## Ru4IrCoSi2 in P-4m2, no. 115, on the lattice of Fe4IrCoSi2
r²SCAN results
density of states within about 0.2 eV of the Fermi energy: 0.790 states/eV per atom
spin polarization near E_F: 3.31 %
maximum local spin moment: 1.689 μ_B

## Fe2Si in P-3m1
HSE results
calculated band gap: 0.00 eV

## Ti4SnC2Bi in P-6m2, no. 187
r²SCAN results
occupation n_3d per Ti atom: 2.9
mean energy of the filled titanium 3d states measured from the Fermi level: -2.57 eV
occupation n_5s per Sn atom: 1.5
mean energy of the filled tin 5s states measured from the Fermi level: -7.67 eV
occupation n_5p per Sn atom: 2.9
mean energy of the filled tin 5p states measured from the Fermi level: -3.36 eV

## C10H18MnN2O8 in P21/c, no. 14, (010) facet, terminated by 2 H (out of 3 H), with CH (out of CH2O), H, HN, CH, HO (out of CH2O), CO, H (out of 3 H) and CO2 beneath
r²SCAN+rVV10 results
mean in-plane tensile surface stress: -0.1 N/m

## TbMgSn in I4/mmm, no. 139, (001) facet, Tb-terminated, with Sn beneath
r²SCAN results
mean in-plane tensile surface stress: 0.8 N/m

## MgGeO3 in P21/m, at 300 K
r²SCAN+rVV10 results
wavenumber below which modes carry 50% of the heat in a polycrystal with 100 nm grains: 131 1/cm
wavenumber below which modes carry 90% of the heat in a polycrystal with 100 nm grains: 294 1/cm

## M-type gadolinium tantalate, at 300 K
r²SCAN results
lattice thermal conductivity κ_L in the a direction: 6.2 W m⁻¹ K⁻¹
b-direction phonon thermal conductivity k_ph: 4.3 W m⁻¹ K⁻¹
κ_L,c: 6.3 W m⁻¹ K⁻¹

## ZrGe2(010) on top of SrTa2O6(001)
r²SCAN+rVV10 with HSE06 band edges results
remark: this method failed a lab check: a barrier's change between two metals on one substrate
Φ_Bn: 0.25 eV
Φ_Bp: 4.55 eV